Calculations on Mg2AuZn (P21/m) with DFT (r2SCAN) yield a bulk modulus of 65 GPa.
With r²SCAN+U+rVV10, we obtain for NiTcBr6 (P-31m) a net magnetic moment of 0.0 μB per atom.
Calculations on Sr3Rh3P2 (Pnma) with DFT (r2SCAN) yield a plasma frequency of 1.85 eV, a rms Fermi velocity of 2.65 ×10⁵ m/s, a resistivity times mean free path of 42.8 ×10⁻¹⁶ Ω m², a lowest plasma frequency of 1.45 eV, a highest plasma frequency of 2.43 eV and a resistivity times mean free path along best axis of 27.7 ×10⁻¹⁶ Ω m².
Calculations on AlIn3N4 (P-43m) (on the lattice of ScIn3N4) with MACE-MPA-0 (machine-learned potential) yield a lowest optical phonon at the zone centre (negative if imaginary) of 118.9 cm⁻¹.